First-principles data

Compound & Symmetry & Theory & Colour CIELAB (L*) & Colour CIELAB (a*) & Colour CIELAB (b*) & Colour CIELAB (C*) \\
\hline
tetragonal AuNb5Pd4 & #123 & DFT-r2SCAN & 83 & 2 & 12 & 12 \\
tetragonal AgAlTi2 & #123 & DFT-r2SCAN & 75 & 1 & -1 & 1 \\
tetragonal AgIn4Pd3Sr2 & #115 & DFT-r2SCAN & 88 & -6 & 13 & 14 \\
hexagonal La5OSn3 & #193 & DFT-r2SCAN & 74 & -5 & 4 & 6 \\
tetragonal RhRuY4 & #141 & DFT-r2SCAN & 72 & 4 & -4 & 6 \\
rhombohedral PSeY2 & #166 & DFT-r2SCAN & 46 & -8 & -18 & 19 \\
orthorhombic La2MgNi2 & #65 & DFT-r2SCAN & 80 & 0.00 & 2 & 2 \\
orthorhombic PtSi2 & #64 & DFT-r2SCAN & 71 & 1 & -1 & 2 \\
tetragonal CFePtSc2 & #123 & DFT-r2SCAN & 73 & -1 & 1 & 2 \\
orthorhombic Cu4Ge2Y & #65 & DFT-r2SCAN & 78 & 0.00 & 4 & 4 \\
CaRhSb2 & P4/nmm & DFT-r2SCAN & 82 & -5 & 14 & 14 \\
rhombohedral Nb2V3W & #166 & DFT-r2SCAN & 83 & -1 & 1 & 1 \\
Mg2AgAu2 & C2/m & DFT-r2SCAN & 89 & -3 & 9 & 10 \\
tetragonal Al2AuCo & #123 & DFT-r2SCAN & 77 & 4 & -1 & 4 \\
rhombohedral C5N3Zr8 & #166 & DFT-r2SCAN & 57 & 0.00 & -13 & 13 \\
La2RhSe & Cmcm & r2SCAN+rVV10 & 71 & 1 & 4 & 4 \\
orthorhombic IrZn2 & #63 & DFT-r2SCAN & 78 & 1 & 6 & 6 \\
BaIr2AsP & I4mm & DFT-r2SCAN & 68 & 3 & 4 & 5 \\
tetragonal CuRhTa2 & #99 & DFT-r2SCAN & 78 & -3 & -3 & 5 \\
IrCuZn2 & I4/mmm & DFT-r2SCAN & 83 & 0.00 & 7 & 7 \\
orthorhombic IrRuY2Zn & #44 & DFT-r2SCAN & 75 & 4 & 1 & 4 \\
orthorhombic GaLa6Zn5 & #65 & DFT-r2SCAN & 83 & -4 & 0.00 & 4 \\
orthorhombic In4MgNi & #63 & DFT-r2SCAN & 88 & 0.00 & 1 & 1 \\
gamma-brass Ag9In4 & - & DFT-r2SCAN & 91 & 0.00 & 3 & 3 \\